Simulation summary

DFT (r2SCAN) gives barium tantalum oxide (Ba3TaO6) [C2/m, #12] a Curie temperature of 87 K, a mean-field transition temperature TMF of 159 K, an asymptotic Curie temperature of 159 K and a bandwidth of spin-wave excitations of 290 meV.
r2SCAN+U gives NaV3F10 [C2/c] an energy above the convex hull of 8 meV atom⁻¹ and a density ρ of 3.20 g/cm³.